Computed values

compound  space group  method  result
MgZn<sub>5</sub>Te<sub>6</sub>  P3m1  PBEsol+U  electron band mass 0.12 m₀
Ca2Au9Ga3  C222  r2SCAN  interband part of Im ε(ω) at a photon energy of 0.5 eV 139; interband part of Im ε(ω) at a photon energy of 0.75 eV 88; interband part of Im ε(ω) at a photon energy of 1 eV 54; interband part of Im ε(ω) at a photon energy of 1.25 eV 33; interband part of Im ε(ω) at a photon energy of 1.5 eV 29; interband part of Im ε(ω) at a photon energy of 2 eV 15
Ca<sub>5</sub>GaBi<sub>6</sub>  C2/m  r2SCAN+rVV10  electronic density of states N(E<sub>F</sub>) with SO coupling 0.41 per eV per atom
Rb<sub>3</sub>ScSb<sub>2</sub>  Ibam  r2SCAN+rVV10  per-atom electron population of the occupied Sb(5p) states 4.5; occupied Sb 5p band center relative to the valence band maximum -1.11 eV